First-principles data

| compound | space group | functional | remark | formation energy [eV/atom] | measured |
|---|---|---|---|---|---|
| orthorhombic Cr$_5$Si | Cmmm | r2SCAN | - | -0.06 | - |
| orthorhombic Hf$_3$AlN$_2$ | Immm | PET-OMAD-S (machine-learned potential) | - | -0.97 | - |
| tetragonal Cu$_2$GeAs$_2$ | I$\bar{4}$2d | HSE06 | doubtful: it includes the strain energy of another functional's geometry | 0.00 | - |
| monoclinic PtBi$_3$ | P2$_1$/m | r²SCAN+rVV10 | - | -0.10 | - |
| monoclinic LiSb(BO$_3$)$_2$ | P2$_1$/c | r2SCAN | - | -2.18 | - |
| K2TlAsBr6 | R3 | r²SCAN+rVV10 | - | -1.14 | - |
| Nb2TaAu2 | I4/mmm | optB88-vdW | doubtful: it includes the strain energy of another functional's geometry | -0.18 | - |
| orthorhombic Nb$_{12}$AlSn$_3$ | Pmmm | r2SCAN | - | -0.22 | - |
| trigonal LaCoIrO$_6$ | P312 | r²SCAN+U | - | -1.80 | - |
| YCo2Rh2B4 | P42mc | r2SCAN | - | -0.49 | - |
| hexagonal Ca$_2$CuSnGeAs | P6$_3$mc | r2SCAN | - | -0.74 | - |
| orthorhombic Fe$_2$In$_3$GaO$_9$ | Cmcm | r²SCAN+U+rVV10 | - | -1.90 | - |
| spinel CdCr2S4 | Fd-3m | revPBE | - | -0.69 | - |
| tetragonal HfNi$_{12}$Zn$_2$Ga | P4/mmm | r2SCAN | - | -0.24 | - |
| monoclinic Mn$_{13}$Co$_2$ | C2/m | PBEsol | doubtful | -0.01 | - |
| Ca(NH2)2 | P21/c | r2SCAN | - | -0.68 | Ca(NH2)2 (I41/amd): formation enthalpy = -91.6 kcal/mol (298 K) |
| Y5In | P4/mmm | vdW-DF2 | - | -0.12 | - |
| Y2MgZrN | P4/mmm | r2SCAN | - | -0.78 | - |
| tetragonal WNi | P4/mmm | OFR2 | - | 0.07 | - |
| PtNiAgAl3 | P3m1 | HSE06 | doubtful: it includes the strain energy of another functional's geometry | -0.49 | - |
| orthorhombic barium titanium germanate | Cmm2 | PBE+D3 | - | -2.52 | - |
| Cd4ZnSe5 | R3m | r²SCAN+rVV10 | - | -0.73 | - |
| cassiterite (stannic oxide) | - | r2SCAN | - | -1.86 | formation enthalpy = -581 kJ/mol, or -2.01 eV/atom (cassiterite, 298 K) |
| orthorhombic La$_5$Ni$_6$ | Cmmm | r2SCAN | - | -0.26 | - |